Computed values

Bi1.933B0.067Te3 (R-3m), substitutionally disordered alloy | HSE (remark: The cell didn't keep the structure that is given, since its atoms moved up to 1.2 Å from their sites, so its values are those of a distorted form) | energy of the lowest conduction band near the k-point (0.13, 0, 1.33) above the valence-band top: 1.33 eV | energy of the lowest conduction band near the k-point (0, 0.09, 0.27) above the valence-band top: 1.49 eV
Sb1.5Y0.5S3 (Pnma), random alloy | HSE | energy gap to the conduction band edge at the zone-boundary point k = (0, 0, 0.5): 2.21 eV